First-principles data

## CaSn₂S₃ in #139
DFT-LDA results
lowest optical phonon at the zone centre (negative if imaginary): 53.37 cm⁻¹

## K₂Mg₃PbP₄ in #21
GGA-PBEsol results
lowest optical phonon at the zone centre (negative if imaginary): 50.28 cm⁻¹

## TiNbPtAl₃ in #38
r2SCAN meta-GGA results
lowest optical phonon at the zone centre (negative if imaginary): 119.4 cm⁻¹

## GeSe₂O₆ in #14, +0.5% biaxial strain in the (100) plane
r2SCAN meta-GGA results
lowest optical phonon at the zone centre (negative if imaginary): 77.65 cm⁻¹
mean electronic relative permittivity: 3.313
long-wavelength refractive index (mean over directions): 1.820